| formula | symmetry | case | theory | remark | result |
|---|---|---|---|---|---|
| triclinic Cd5ZnSe6 | P1 | point defect Al_{Cd} (site 1 of 5), 1 in 10 | HSE | - | calculated largest gap near EF 1.458 eV; calculated energy gap between occupied and unoccupied states 0.000 eV |
| Ga3Al2P2As3 | C2 | - | HSE | - | calculated largest gap near EF 2.107 eV; calculated energy gap between occupied and unoccupied states 2.107 eV |
| K5AuBi2 | R-3m | Rb substituting for K (next to 6 Bi and 8 K), 1 in 20 | HSE | - | calculated largest gap near EF 0.804 eV; calculated energy gap between occupied and unoccupied states 0.804 eV |
| trigonal Ba3Ti2PbO9 | P-3m1 | point defect V_{O}× (next to 1 Pb and 1 Ti), 30-atom cell | optB88-vdW | - | calculated largest gap near EF 2.233 eV; calculated energy gap between occupied and unoccupied states 2.233 eV |
| monoclinic CuSn2GaO4 | C2/m | - | DD-PBE0 | - | calculated largest gap near EF 1.621 eV; calculated energy gap between occupied and unoccupied states 1.621 eV |
| tetragonal Ga2S2Te | I4_1md | - | DFT-LDA | - | calculated largest gap near EF 1.931 eV; calculated energy gap between occupied and unoccupied states 1.931 eV |
| trigonal ordered Mg0.375Zn0.625S | P3m1 | point defect N_{S} (site 5 of 8), 1 in 24 | B3LYP | doubtful: the run may have ended in a false, metastable or unconverged electronic or spin state | calculated largest gap near EF 3.136 eV; calculated energy gap between occupied and unoccupied states 0.000 eV; total spin magnetic moment of the cell 0.000 Bohr magnetons; largest atomic spin magnetic moment 0.260 Bohr magnetons |
| monoclinic Pt3SnSeS7 | Cm | - | r²SCAN+D3(BJ) | - | calculated largest gap near EF 0.901 eV; calculated energy gap between occupied and unoccupied states 0.901 eV |